{"compound": "Na1 Nb4 O24 P6", "space_group": "R-3", "method": "r²SCAN", "other spins edge below the valence band top [eV]": 3.58, "other spins edge above the conduction band bottom [eV]": 0.43}
{"compound": "double perovskite Ba2LuOsO6", "method": "r²SCAN", "volume [Å³ per atom]": 14.3}
{"compound": "Ba1 Pt3(10-10) slab", "space_group": "R-3m", "system": "7.9 Å film", "method": "vdW-DF3-opt1", "remark": "doubtful", "density of states within about 0.2 eV of the Fermi level [states/eV per atom]": 0.824}
{"compound": "Ti2InC", "space_group": "P63/mmc", "method": "r²SCAN", "nearest neighbours (Ti–C) [Å]": 2.12, "nearest neighbours (Ti–In) [Å]": 3.02}
{"compound": "Cd1 Hg1 Te2", "space_group": "Pnma", "system": "at 300 K", "method": "r²SCAN+rVV10", "median free path (heat carriers) [nm]": 5.7, "median speed (heat carriers) [km/s]": 0.95, "median lifetime (heat carriers) [ps]": 5.7}
{"compound": "Al3 Co3 Ta2", "space_group": "P-4m2", "method": "PBEsol+DMFT", "largest lasting moment of a d shell in the paramagnet [μB]": 0.494, "largest instantaneous moment of a d shell [μB]": 1.515}
{"compound": "Ag1 La2 Pt1", "space_group": "P2_1/m", "method": "r²SCAN", "resistivity times mean free path along worst axis [×10⁻¹⁶ Ω m²]": 18.8}
{"compound": "Ga1 Ni2 Sc7", "space_group": "Cmc2_1", "method": "r²SCAN", "largest atomic moment [μB]": 0.25, "magnetisation [T]": 0.15, "size of the spin polarisation at Fermi level [%]": 3}
{"compound": "Co1 Cu2 O6 Se1", "space_group": "P-1", "method": "r²SCAN+U", "magnetic moment [μB per atom]": 0.00}
{"compound": "Pb2CdSnSe4", "space_group": "R3m", "method": "GGA-PBEsol", "lowest optical phonon at the zone centre (negative if imaginary) [cm⁻¹]": 44.21}
{"compound": "F3 Fe1 In1", "space_group": "Pm-3m", "system": "substitutional lead on the indium site, 1 in 8", "method": "r²SCAN", "spin polarisation near the Fermi level [%]": -98.36, "net spin moment of the cell [μB]": 31, "largest spin moment on one atom [μB]": 3.519}
{"compound": "KNaCuBr4", "space_group": "P-1", "method": "r²SCAN+rVV10", "electron effective mass [electron masses]": 2.00}